Simulation summary

Crystal & Symmetry & Theory & Result \\
\hline
CsMnHfS3 & Cmcm & r2SCAN & cell volume V 592.3 Å³; number of atoms in the cell 24 \\
monoclinic Ni3InP5 & P21 & r2SCAN+rVV10 & cell volume V 1136 Å³; number of atoms in the cell 72; volume per atom 15.78 Å³ \\